First-principles data

| compound | symmetry | theory | result |
|---|---|---|---|
| hafnium titanium palladium arsenide Hf2TiPd4As4 | Pm | r2SCAN | Vzz(Ti) 2.58 ×10²¹ V/m²; η of the EFG at Ti 0.80; size of the Ti NMR quadrupolar coupling CQ 15.4 MHz; highest ν_NQR(Ti) 3.08 MHz |
| H2Cd2O3 | P-3m1 | HSE06+D3(BJ) | theoretical smallest valence-to-conduction band gap at the same k-point 2.112 eV |